Simulation summary

At the GGA-PBEsol level, ZrCoCuZn [No. 216] shows a unit-cell volume (16 atoms) of 222.2 Å³.

At the PET-MAD-S 1.6 (machine-learned potential) level, A15 Nb3Sn shows a unit cell volume (Z = 2) of 150.2 Å³.

At the r²SCAN+D3(BJ) level, C12H14N4O2 [No. 14] shows a unit cell volume of 549.4 Å³ and a number of atoms in the cell of 64.

At the r²SCAN level, Sr7EuAg8(AsO4)8 [No. 8] shows a unit cell volume of 1665 Å³ and a number of formula units Z of 2.

At the r²SCAN level, Ta3Nb4Mo [No. 123] shows a conventional cell volume of 141.6 Å³ and a number of formula units Z of 1.

According to r²SCAN+rVV10, La6SbP2S3 [No. 12] has a volume of the unit cell (Z = 2) of 663.1 Å³.

According to PET-OMat-S (machine-learned potential), gamma-ZrH has a unit cell volume (4 atoms) of 52.34 Å³ and a volume per atom of 13.09 Å³.

At the r²SCAN level, Na3BN2 [P21/c] shows a volume of the conventional unit cell of 325.0 Å³ and a number of formula units Z of 4.

At the r²SCAN level, Hg7S5Te2 [No. 160] shows a unit cell volume (hexagonal axes, 42 atoms) of 1200 Å³ and a volume per atom of 28.58 Å³.

According to HSE, LuBi3Cu4W8O32 [No. 2] has a volume of the unit cell (48 atoms) of 637.4 Å³.

According to PET-OMAD-S (machine-learned potential), ZrAu2 [No. 139] has a volume of the conventional unit cell of 109.3 Å³ and a number of formula units Z of 2.

At the r²SCAN level, body-centered tetragonal Sn [No. 139] shows a cell volume V of 54.46 Å³ and a number of atoms in the cell of 2.